Simulation summary

crystal	symmetry	case	method	remark	result
cadmium aluminum bismuth telluride CdAlBiTe	R3m	-	derived from AMSET without the carriers' screening of phonons (r2SCAN's bands fitted to HSE06's, with spin-orbit coupling), and from the phonons' Boltzmann equation (r2SCAN+rVV10)	-	maximum p-type thermoelectric figure of merit at 600 K (κ_L scaled from 300 K) 0.219
MnCr(PO4)2	P21/m	-	r2SCAN+U and HSE06	-	ion-clamped dielectric constant 3.53; ionic dielectric constant 4.33; optical refractive index 1.88; birefringence Δn 0.147; below-bandgap Fresnel reflectance 0.093; optical polarizability 14.4 Å³ per formula unit
barium phosphide BaP10	Cmc21	(011) surface, 2 P termination above 2 P and Ba, from the bulk band edges	HSE06	-	surface ionization potential (IP) 5.2 eV
Cr-Mn-Co compound Cr2MnCo	P4mm	-	r²SCAN	-	calculated energy band gap 0.0 eV
BiCo2O6	P-31m	-	r2SCAN+U	-	average volume per atom 10 Å³ per atom
NiMnFeO4	Imma	-	r2SCAN+U	has imaginary modes; without LO-TO splitting	highest phonon wavenumber at q = 0 (without LO–TO splitting) 693 cm⁻¹
La2Pd2SnAs	P-6m2	-	PET-OMAD-S (machine-learned potential)	-	elastic tensor component C44 27.15 GPa; Poisson's ratio (Voigt–Reuss–Hill average) 0.390; longitudinal acoustic velocity (polycrystalline average) 3.612 km s⁻¹; transverse elastic wave velocity in the polycrystal 1.532 km s⁻¹; Debye temperature derived from elastic moduli 180.4 K
rubidium iridium oxide Rb3IrO4	I4/mmm	-	r2SCAN shifted to the HSE06 gap	-	refractive index for 589 nm light polarised normal to the c axis 2.27; refractive index for 589 nm light polarised parallel to the c-axis 1.69
Li8Bi2PdO10	C2/m	-	r²SCAN	-	ΔH_f -1.6 eV/atom
barium magnesium gallium germanide BaMgGaGe2	I-4m2	-	r²SCAN	-	average imaginary part of the interband relative permittivity (800–2500 nm) 17
Hf3PtAl3Si2	P-62m	-	SCAN+rVV10	-	ΔH_f -0.8 eV/atom
iridium gallium tin boride Ir6Ga3Sn2B2	P-62m	-	r²SCAN	-	shear elastic modulus 93.6 GPa; modulus of elasticity 244 GPa; Poisson's ratio 0.30; crystal density 13.7 g/cm^3; bulk modulus of elasticity 206 GPa; A^U 0.41
Y1.5Gd0.5O3	Ia-3	random substitutional alloy	r²SCAN	-	average first-neighbour Y–O interatomic distance 2.29 angstrom; average first-neighbour Gd–O interatomic distance 2.32 angstrom
yttrium tin germanide Y5Sn2Ge2	Cmce	-	r²SCAN	-	elastic modulus c44 28.9 GPa; elastic modulus c55 41.9 GPa
ruthenium carbide RuC	Immm	in the unit cell of RuB	PBEsol	-	electronic DOS in a window of about ±0.2 eV centered on the Fermi energy 0.830 states/eV per atom; mean Fermi velocity ⟨v_F⟩ 3.442 10⁵ m/s
silver gold gallium telluride AgAuGa2Te4	I-4	-	r2SCAN+rVV10	may be too low, without LO-TO splitting	maximum phonon frequency 214 cm⁻¹